{"formula": "GeAsSe", "sg": "Pnna", "xc": "r2SCAN+rVV10", "magnetic moment [μB/formula unit]": 0.00}
{"formula": "Ti6FeRu5", "sg": "Immm", "xc": "r2SCAN", "magnetic moment per formula unit [μB]": 0.00}
{"formula": "InSnPS", "sg": "P3m1", "xc": "r2SCAN+rVV10", "net moment [μB/formula unit]": 0.00}
{"formula": "Be15RuO16", "sg": "Cm", "xc": "r2SCAN", "total magnetic moment per formula unit [μB]": 0.00}
{"formula": "NiPd3S4", "sg": "P42/m", "xc": "r2SCAN", "magnetic moment per formula unit [μB]": 0.00}
{"formula": "FeGe3S8F48", "sg": "C2/m", "xc": "r2SCAN+rVV10", "remark": "the magnetic order is undecided", "total spin moment [μB/formula unit]": 4.00}
{"formula": "LiCuSc2O2Se2", "sg": "P-4m2", "xc": "HSEsol", "magnetic moment [μB/formula unit]": 0.00}
{"formula": "Ti3Ir2CoAl3", "sg": "P-62m", "xc": "LDA", "net moment [μB/formula unit]": 0.21}
{"formula": "terbium manganite (TbMnO3)", "sg": "Pnma", "xc": "PBE+D3", "remark": "in its own antiferromagnetic order; 4f moments left out", "total spin moment [μB/formula unit]": 0.00}
{"formula": "Sr3Pd15Bi2", "sg": "P4/mmm", "xc": "r2SCAN", "magnetic moment per formula unit [μB]": 0.00}
{"formula": "Hf2CrMoN2", "sg": "Amm2", "xc": "r2SCAN+SOC", "remark": "doubtful; another spin order may be lower", "magnetic moment [μB per formula unit]": 2.63}
{"formula": "Na4MgHgF8", "sg": "Immm", "xc": "r2SCAN+rVV10", "magnetic moment per formula unit [μB]": 0.00}
{"formula": "CsYbAuHg3", "sg": "P3m1", "xc": "PBEsol", "net magnetic moment [μB per formula unit]": 0.00}
{"formula": "antimony(V) bromide (SbBr5)", "sg": "P63/mmc", "xc": "optB86b-vdW", "magnetic moment [μB per formula unit]": 0.00}
{"formula": "Ti3Te2O12", "sg": "P321", "xc": "r2SCAN", "net magnetic moment [μB per formula unit]": 0.00}
{"formula": "Ta2SbSe2", "sg": "P21/m", "xc": "r2SCAN+rVV10", "net moment [μB/formula unit]": 0.00}
{"formula": "Rb2RhCl2F4", "sg": "I4/mmm", "xc": "r2SCAN", "M_tot per f.u. [μ_B]": 1.00}
{"formula": "K3Zn2O4", "sg": "C2/c", "xc": "r2SCAN", "magnetic moment [μB/formula unit]": 1.00}
{"formula": "RbCoTe2", "sg": "P-3m1", "xc": "r2SCAN", "total magnetic moment [μB per formula unit]": 0.00}
{"formula": "MgAu2O4", "sg": "I41", "xc": "r2SCAN", "magnetic moment per formula unit [μB]": 0.00}
{"formula": "Ru2NiPtO8", "sg": "Immm", "xc": "PBEsol", "remark": "another spin order may be lower", "magnetic moment [μB per formula unit]": 1.31}
{"formula": "double perovskite Ca2NiWO6", "xc": "r2SCAN+rVV10", "remark": "other calculations of this phase find no net moment", "total spin moment [μB/formula unit]": 2.0}
{"formula": "CsCl-type RuGa", "xc": "r2SCAN", "total magnetic moment [μB per formula unit]": 0.00}
{"formula": "LiPa5S8", "sg": "C2", "xc": "r2SCAN", "magnetic moment [μB/formula unit]": 0.00}
{"formula": "Ba16Ag15Sb15NH", "sg": "Amm2", "xc": "HSEsol", "total magnetic moment [μB/formula unit]": 0.00}
{"formula": "Li2TlGaS4", "sg": "I-4", "xc": "r2SCAN", "total magnetic moment [μB/formula unit]": 0.00}
{"formula": "Sc3Re2GeB2", "sg": "I4cm", "xc": "r2SCAN", "magnetic moment [μB/formula unit]": 0.00}
{"formula": "CsCl-type AuMn", "xc": "LDA", "remark": "not the ground state", "total magnetic moment [μB/formula unit]": 4.00}
{"formula": "BaNi3V2O8(OH)2", "sg": "R-3m", "xc": "r2SCAN+U", "remark": "the magnetic order is undecided", "net moment [μB/formula unit]": 6.00}
{"formula": "Zr2SiSe6", "sg": "P21/m", "xc": "r2SCAN+rVV10", "net magnetic moment [μB/formula unit]": 0.00}
{"formula": "RbSb", "sg": "P212121", "xc": "r2SCAN+rVV10", "net magnetic moment [μB per formula unit]": 0.00}
{"formula": "iron(IV) fluoride (FeF4)", "sg": "Cmmm", "xc": "r2SCAN", "magnetic moment [μB/formula unit]": 4.0}